Simulation summary

r2SCAN+SOC predicts that ZnGa<sub>2</sub>Te<sub>3</sub>Se in P1, triclinic has a spin-orbit splitting energy Δ<sub>0</sub> of the valence band of 0.74 eV, a valence-band spin splitting of 6 meV, a linear-in-k valence-band spin-splitting parameter of 0.29 eV Å, an energy separation of the spin-split conduction bands of 11 meV and a conduction band spin splitting parameter α<sub>c</sub> of 0.44 eV Å.
r2SCAN+SOC gives Li2TlAlTe4 in I-4 a spin-orbit splitting energy Δ<sub>0</sub> of the valence band of 0.83 eV, a valence-band spin splitting of 0.00 meV, an energy separation of the spin-split conduction bands of 7 meV and a conduction band spin splitting parameter α<sub>c</sub> of 0.25 eV Å.
r2SCAN+SOC gives Rb<sub>4</sub>SrU<sub>3</sub>S<sub>12</sub> in Im-3m, cubic a spin-orbit splitting energy Δ<sub>0</sub> of the valence band of 0.046 eV, a valence-band spin splitting of 0.00 meV, a linear-in-k valence-band spin-splitting parameter of 0.00 eV Å, an energy separation of the spin-split conduction bands of 0.00 meV and a conduction band spin splitting parameter α<sub>c</sub> of 0.00 eV Å.